Simulation summary

When Mg<sub>2</sub>InPN<sub>4</sub> [Pmn2<sub>1</sub>, #31] (element: N, site: N1) is calculated with the Bethe-Salpeter equation for an X-ray absorption spectrum (on r²SCAN's bands) (remark: at one of N's 3 sites), the BSE absorption cross-section at the first N K-edge peak is 1.15 Mb.